Computed values

With r²SCAN, we obtain for the Ta-Pt compound TaPt3 [P63/mmc] an E above hull of 27 meV/atom, a cohesive energy (E_coh) of 6.99 eV/atom, an electronic density of states at the Fermi level N(EF) of 0.45 per eV per atom, a Sommerfeld parameter γ from the bare DOS at EF of 4.24 mJ/(mol K²), a mass per unit volume of 20.39 g/cm^3 and a ΔHf (incl. SOC) of -0.725 eV/atom.
Calculations on MgRh2PtB (magnesium rhodium platinum boride) [P4/mmm] with r²SCAN yield an E above hull of 55 meV/atom, a cohesive energy (E_coh) of 5.39 eV/atom, an electronic density of states at the Fermi level N(EF) of 0.69 per eV per atom, a Sommerfeld parameter γ from the bare DOS at EF of 8.10 mJ/(mol K²), a mass per unit volume of 10.52 g/cm^3 and a ΔHf (incl. SOC) of -0.488 eV/atom.
With r²SCAN, we obtain for the Ta-Mo-Mn compound Ta3Mo2Mn [Cmmm] an E above hull of 49 meV/atom, a cohesive energy (E_coh) of 6.52 eV/atom, an electronic density of states at the Fermi level N(EF) of 0.59 per eV per atom, a Sommerfeld parameter γ from the bare DOS at EF of 8.28 mJ/(mol K²), a mass per unit volume of 13.77 g/cm^3 and a ΔHf (incl. SOC) of -0.136 eV/atom.
Calculations on MgPt2Zn [I4/mmm] with r²SCAN yield an E above hull of 0.0 meV/atom, a cohesive energy (E_coh) of 4.42 eV/atom, an electronic density of states at the Fermi level N(EF) of 0.22 per eV per atom, a Sommerfeld parameter γ from the bare DOS at EF of 2.12 mJ/(mol K²), a mass per unit volume of 13.52 g/cm^3 and a ΔHf (incl. SOC) of -0.745 eV/atom.
Calculations on the Fe-Pt-Au compound FePt6Au [P4/mmm] with r²SCAN yield an E above hull of 32 meV/atom, a cohesive energy (E_coh) of 5.42 eV/atom, an electronic density of states at the Fermi level N(EF) of 0.80 per eV per atom, a Sommerfeld parameter γ from the bare DOS at EF of 15.12 mJ/(mol K²), a mass per unit volume of 19.4 g/cm^3 and a ΔHf (incl. SOC) of -0.130 eV/atom.
Calculations on the La-Sc-Pd compound LaScPd2 [P4/mmm] with r²SCAN yield an E above hull of 72 meV/atom, a cohesive energy (E_coh) of 4.84 eV/atom, an electronic density of states at the Fermi level N(EF) of 0.92 per eV per atom, a Sommerfeld parameter γ from the bare DOS at EF of 8.68 mJ/(mol K²) and a mass per unit volume of 7.86 g/cm^3.
With r²SCAN, we obtain for the Hf-Rh-Pd-Al compound Hf3Rh2PdAl3 [P-62m] an E above hull of 0.0 meV/atom, a cohesive energy (E_coh) of 5.86 eV/atom, an electronic density of states at the Fermi level N(EF) of 0.47 per eV per atom, a Sommerfeld parameter γ from the bare DOS at EF of 9.99 mJ/(mol K²), a mass per unit volume of 10.1 g/cm^3 and a ΔHf (incl. SOC) of -0.877 eV/atom.
Calculations on Sc3CuGe3 (scandium copper germanide) [C2/m] with r²SCAN yield an E above hull of 32 meV/atom, a cohesive energy (E_coh) of 4.73 eV/atom, an electronic density of states at the Fermi level N(EF) of 0.46 per eV per atom, a Sommerfeld parameter γ from the bare DOS at EF of 7.70 mJ/(mol K²) and a mass per unit volume of 5.52 g/cm^3.
Calculations on MgIr2Zn3Ge2 (magnesium iridium zinc germanide) [P3m1] with r²SCAN yield an E above hull of 0.0 meV/atom, a cohesive energy (E_coh) of 3.87 eV/atom, an electronic density of states at the Fermi level N(EF) of 0.17 per eV per atom, a Sommerfeld parameter γ from the bare DOS at EF of 3.28 mJ/(mol K²), a mass per unit volume of 9.86 g/cm^3 and a ΔHf (incl. SOC) of -0.345 eV/atom.
Calculations on Na5AmO4 (sodium americium oxide) [Immm] with r²SCAN yield an E above hull of 42 meV/atom, a cohesive energy (E_coh) of 3.72 eV/atom, an electronic density of states at the Fermi level N(EF) of 0.03 per eV per atom, a Sommerfeld parameter γ from the bare DOS at EF of 0.7 mJ/(mol K²), a mass per unit volume of 4.71 g/cm^3 and a ΔHf (incl. SOC) of -1.831 eV/atom.
With r²SCAN, we obtain for HfCuGaGe (hafnium copper gallium germanide) [P4/nmm] an E above hull of 57 meV/atom, a cohesive energy (E_coh) of 4.62 eV/atom, an electronic density of states at the Fermi level N(EF) of 0.42 per eV per atom, a Sommerfeld parameter γ from the bare DOS at EF of 4.00 mJ/(mol K²), a mass per unit volume of 9.89 g/cm^3 and a ΔHf (incl. SOC) of -0.375 eV/atom.
With r²SCAN, we obtain for Zr2NiPd3Al2 [P3m1] an E above hull of 17 meV/atom, a cohesive energy (E_coh) of 5.23 eV/atom, an electronic density of states at the Fermi level N(EF) of 0.67 per eV per atom, a Sommerfeld parameter γ from the bare DOS at EF of 12.56 mJ/(mol K²) and a mass per unit volume of 7.75 g/cm^3.